DFT results

Formula	Functional	Remark	Result
amorphous germanium lanthanum tellurium oxide (Ge0.72La0.05Te0.23O1.975)	r2SCAN+rVV10	a learned potential made the glass; this method failed its lab check; its conductivities tend to be low	Allen-Feldman thermal conductivity at 100 K 0.337 W/m-K; Allen-Feldman thermal conductivity at 150 K 0.427 W/m-K; Allen-Feldman thermal conductivity at 200 K 0.483 W/m-K; Allen-Feldman thermal conductivity at 250 K 0.521 W/m-K; Allen-Feldman thermal conductivity at 400 K 0.585 W/m-K; Allen-Feldman thermal conductivity at 500 K 0.606 W/m-K
a-Se-Ge-Ga (11 at.% Ge and 8 at.% Ga, balance Se)	r2SCAN+rVV10	a learned potential made the glass; this method failed its lab check; its conductivities tend to be low	Allen-Feldman thermal conductivity at 100 K 0.125 W/m-K; Allen-Feldman thermal conductivity at 150 K 0.132 W/m-K; Allen-Feldman thermal conductivity at 200 K 0.135 W/m-K; Allen-Feldman thermal conductivity at 250 K 0.136 W/m-K; Allen-Feldman thermal conductivity at 400 K 0.138 W/m-K; Allen-Feldman thermal conductivity at 500 K 0.139 W/m-K
a-Si29.8Ca6.1O60.9N3.2	r2SCAN+rVV10	a learned potential made the glass; this method failed its lab check; its conductivities tend to be low	Allen-Feldman thermal conductivity at 100 K 0.450 W/m-K; Allen-Feldman thermal conductivity at 150 K 0.624 W/m-K; Allen-Feldman thermal conductivity at 200 K 0.745 W/m-K; Allen-Feldman thermal conductivity at 250 K 0.832 W/m-K; Allen-Feldman thermal conductivity at 400 K 0.986 W/m-K; Allen-Feldman thermal conductivity at 500 K 1.04 W/m-K
amorphous In49Ga32Mg12Zn7 oxide	r2SCAN+rVV10	a learned potential made the glass; this method failed its lab check; its conductivities tend to be low	Allen-Feldman thermal conductivity at 100 K 0.443 W/m-K; Allen-Feldman thermal conductivity at 150 K 0.588 W/m-K; Allen-Feldman thermal conductivity at 200 K 0.688 W/m-K; Allen-Feldman thermal conductivity at 250 K 0.756 W/m-K; Allen-Feldman thermal conductivity at 400 K 0.861 W/m-K; Allen-Feldman thermal conductivity at 500 K 0.891 W/m-K
a-Se-Te-Ge (32 at.% Te and 13 at.% Ge, balance Se)	r2SCAN+rVV10	a learned potential made the glass; this method failed its lab check; its conductivities tend to be low	Allen-Feldman thermal conductivity at 100 K 0.123 W/m-K; Allen-Feldman thermal conductivity at 150 K 0.127 W/m-K; Allen-Feldman thermal conductivity at 200 K 0.129 W/m-K; Allen-Feldman thermal conductivity at 250 K 0.130 W/m-K; Allen-Feldman thermal conductivity at 400 K 0.131 W/m-K; Allen-Feldman thermal conductivity at 500 K 0.131 W/m-K
a-Se-Ge-Sb (23 at.% Ge and 23 at.% Sb, balance Se)	r2SCAN+rVV10	a learned potential made the glass; this method failed its lab check; its conductivities tend to be low	Allen-Feldman thermal conductivity at 600 K 0.162 W/m-K
a-IZO (In:Zn = 52:48)	r2SCAN+rVV10	a learned potential made the glass; this method failed its lab check; its conductivities tend to be low	Allen-Feldman thermal conductivity at 600 K 0.883 W/m-K
a-Te-Si-Se (12 at.% Si and 6 at.% Se, balance Te)	r2SCAN+rVV10	a learned potential made the glass; this method failed its lab check; its conductivities tend to be low	Allen-Feldman thermal conductivity at 600 K 0.121 W/m-K